r2SCAN+rVV10 run on C15H15NO4S [P-1] finished: nitrogen electric field gradient (V_zz) = -8.52 ×10²¹ V/m², nitrogen electric field gradient (EFG) asymmetry parameter = 0.43, N quadrupolar coupling magnitude = 4.21 MHz, highest pure quadrupole resonance frequency of nitrogen = 3.61 MHz, sulfur electric field gradient (V_zz) = 5.96 ×10²¹ V/m², sulfur electric field gradient (EFG) asymmetry parameter = 0.35
r2SCAN+rVV10 run on La4AsTe2Se [P2/m] finished: arsenic electric field gradient (V_zz) = -0.65 ×10²¹ V/m², arsenic electric field gradient (EFG) asymmetry parameter = 0.72, As quadrupolar coupling magnitude = 4.88 MHz, highest pure quadrupole resonance frequency of arsenic = 2.65 MHz, selenium electric field gradient (V_zz) = -0.68 ×10²¹ V/m², selenium electric field gradient (EFG) asymmetry parameter = 0.09